With HSE12s, we obtain for Ca2LaN2 [C2/m] a unit cell volume (10 atoms) of 222.5 Å³.

Calculations on Ti6Ga2H [Fm-3m] with DFT (r2SCAN) yield a volume of the unit cell (Z = 4) of 519.8 Å³.

Calculations on AgAuBr3Cl [Cc] with rVV10 yield a volume of the conventional unit cell (24 atoms) of 654.7 Å³.

Calculations on barium orthovanadate [R-3m] with DFT (r2SCAN) yield a cell volume (hexagonal axes, 39 atoms) of 620.1 Å³ and a volume per atom of 15.90 Å³.

With r2SCAN+rVV10, we obtain for Gd2BrCl3 [P-3m1] a volume of the unit cell of 322.1 Å³, a number of formula units Z of 2 and a volume per atom of 26.84 Å³.

With DFT (r2SCAN), we obtain for Pt2CuGe [Cmcm] a conventional cell volume of 242.4 Å³, a number of formula units Z of 4 and a volume per atom of 15.15 Å³.

With PET-OMAD-S (machine-learned potential), we obtain for Mo3Al2C [P4132] a unit cell volume (24 atoms) of 317.4 Å³ and a volume per atom of 13.23 Å³.

With r2SCAN+rVV10, we obtain for Li2EuSiO4 [I-42m] a unit cell volume (Z = 2) of 174.7 Å³.

With DFT (r2SCAN), we obtain for CsZn4As3 [P-43m] a unit cell volume of 210.9 Å³ and a number of atoms in the cell of 8.

Calculations on Cd3F2Br4 [I4/mmm] with DFT (r2SCAN) yield a unit cell volume (18 atoms) of 541.9 Å³.

With PBE+U, we obtain for ordered Ba0.5Sr0.5TiO3 [Fm-3m] a conventional cell volume (40 atoms) of 520.8 Å³ and a volume per atom of 13.02 Å³.

With DFT (PBEsol), we obtain for InGa3N4 [I-42m] a volume of the conventional unit cell of 196.8 Å³ and a number of formula units Z of 2.

Calculations on SrMgPt2Si2 [P-3m1] with vdW-DF-cx yield a cell volume V (Z = 1) of 115.1 Å³.

Calculations on Mg3MnTe4 [P-4m2] with MACE-MPA-0 (machine-learned potential) yield a conventional cell volume (8 atoms) of 272.8 Å³.

Calculations on YSc2Ga2N5 [R3m] with DFT (r2SCAN) yield a volume of the unit cell (hexagonal axes, 30 atoms) of 337.5 Å³.

Calculations on RbMnSb2 [P4/nmm] with DFT (r2SCAN) yield a volume of the unit cell (Z = 2) of 264.6 Å³ and a volume per atom of 33.07 Å³.

With optB86b-vdW, we obtain for Pt2Ag2Zn [I4/mmm] a conventional cell volume of 155.7 Å³ and a number of formula units Z of 2.

With SevenNet-l3i5 (machine-learned potential), we obtain for CrMoN2 [P4/mmm] a volume of the conventional unit cell (4 atoms) of 38.14 Å³.

With DFT (r2SCAN), we obtain for trizinc diantimonide [P-1] a unit cell volume of 253.8 Å³ and a number of formula units Z of 2.

Calculations on HfTi3Si8 [Amm2] with PET-OMAD-S (machine-learned potential) yield a cell volume (24 atoms) of 346.4 Å³ and a volume per atom of 14.43 Å³.

Calculations on HfGe2NbO8 [C222] with DFT (PBE) yield a conventional cell volume (24 atoms) of 308.6 Å³.

Calculations on Zn2SiO4 [R-3] with r2SCANh yield a conventional cell volume (hexagonal axes) of 1555 Å³ and a number of atoms in the cell of 126.

Calculations on Ga3PAs2 [P3m1] with DFT (LDA) yield a conventional cell volume of 127.5 Å³ and a number of atoms in the cell of 6.

Calculations on EuIrAl4Si2 [P4/mmm] with DFT (PBE) yield a cell volume V (8 atoms) of 146.2 Å³ and a volume per atom of 18.28 Å³.